DFT results

GaAs$_{0.3125}$P$_{0.5625}$Sb$_{0.125}$/ZnSe heterostructure on Ge(110) by HSE06 + SOC → barrier height for holes going from GaAs$_{0.3125}$P$_{0.5625}$Sb$_{0.125}$ to ZnSe 0.916 eV, calculated bandgap of GaAs$_{0.3125}$P$_{0.5625}$Sb$_{0.125}$ 1.558 eV, calculated bandgap of ZnSe 2.319 eV
bismuth magnesium telluride (Bi$_{4}$MgTe$_{7}$) [P$\bar{3}$m1], calculated at 300 K by r²SCAN+rVV10 → cubic anharmonic force as a percentage of the harmonic force at classical thermal displacements 22, percent 4-phonon contribution to τ⁻¹ of heat-carrying phonons 8, wave-like tunneling share of κ$_{L}$ in percent 9